Calculated properties

Ba4Ca2Si3O9(CN2)3 [C2/c]
functional: PBE0
net magnetic moment: 0.00 μB per formula unit

Sc4V23Ge24Sb [C2]
functional: r2SCAN meta-GGA
net moment: 0.12 μB/formula unit

hafnium zirconium vanadium sulfide HfZrVS6 [#149]
functional: HISS
remark: doubtful: the cells may be in different spin or electronic states, so their differences needn't come from the stated change; another spin order may be lower
net magnetic moment per formula unit: 1.18 μB

intermetallic LaTi2Rh2 [#139]
functional: r2SCAN meta-GGA
net magnetic moment per formula unit: 0.00 μB

tin iridium iodide Sn3IrI3 [#214]
functional: r2SCAN meta-GGA
total spin moment per formula unit: 0.00 μB

intermetallic Pd5Ga7 [#166]
functional: r2SCAN meta-GGA
magnetic moment per formula unit: 0.00 μB

Co2Mn2O5(OH)3 [#6]
functional: r2SCAN+rVV10
net magnetic moment: 0.00 μB/formula unit

Hf2VSe4Te2 [#8]
functional: MS-B86bl
remark: another spin order may be lower
total magnetic moment per formula unit: 1.53 μB

molybdenum rhenium boride MoRe3B4 [#187]
functional: r2SCAN meta-GGA
total magnetic moment per formula unit: 0.00 μB

CdS2V2O10 [#70]
functional: PBE+U
remark: another spin order may be lower
net moment: 3.78 μB/formula unit

zinc beryllium selenide ZnBe2Se3 [#44]
functional: HSE06 hybrid DFT
net moment: 0.00 μB/formula unit

K4NaBi11Fe12O38 [F-43m]
functional: HSE06+D3
net moment: 0.00 μB per formula unit

lithium indium gallium telluride Li2InGaTe4 [#82]
functional: r2SCAN+rVV10
magnetic moment: 0.00 μB per formula unit

cadmium zinc sulfide CdZnS2 [#122]
functional: r2SCAN meta-GGA
total magnetic moment per formula unit: 0.00 μB

lutetium rhodium hydride LuRhH3 [#221]
functional: GGA-PBE
magnetic moment: 0.00 μB per formula unit

GdMg3N3 [P63/mmc]
functional: r2SCAN meta-GGA
remark: the magnetic order is undecided
net magnetic moment per formula unit: 7.0 μB

iron cobalt germanide Fe5Co4Ge [#12]
functional: WC
net magnetic moment: 19.08 μB/formula unit

Mg3NiSb [P-3m1]
functional: r2SCAN+rVV10
total spin moment: 0.00 μB/formula unit

NiPd2Zn [Fm-3m]
functional: GGA-PBEsol
remark: other calculations of this phase find no net moment
net magnetic moment: 0.52 μB/formula unit

rubidium magnesium phosphide RbMgP [#129]
functional: GGA-PBE
magnetic moment per formula unit: 0.00 μB

calcium nickel copper phosphide CaNiCuP2 [#129]
functional: r2SCAN meta-GGA
net moment: 0.00 μB per formula unit

CaV2Ga4 [I4/mmm]
functional: r2SCAN meta-GGA
magnetic moment: 0.00 μB per formula unit

nickel manganese oxide NiMnO3 [#161]
functional: r2SCAN+U
magnetic moment: 1.0 μB per formula unit

AlBAs2 [#122]
functional: HSE06 hybrid DFT
magnetic moment: 0.00 μB per formula unit

RaIrGa4 [Pmma]
functional: GGA-PBEsol
total magnetic moment: 0.00 μB/formula unit

SrBiO2Cl [C2/m]
functional: r2SCAN+rVV10
magnetic moment per formula unit: 0.00 μB

lithium barium antimonide Li3Ba2Sb4 [#72]
functional: r2SCAN+rVV10
magnetic moment: 0.00 μB/formula unit

thallium monoselenide [#225]
functional: GGA-PBE
total spin moment: 0.00 μB/formula unit

intermetallic V4Zn5 [#139]
functional: r2SCAN meta-GGA
total magnetic moment per formula unit: 0.00 μB

rhodium copper zinc antimonide RhCuZn2Sb2 [#122]
functional: r2SCAN+rVV10
net moment: 0.00 μB per formula unit

Ag4BrCl6 [#8]
functional: r2SCAN+rVV10
total magnetic moment: 0.00 μB/formula unit

AuSiAs [#9]
functional: optB86b-vdW
net magnetic moment: 0.00 μB/formula unit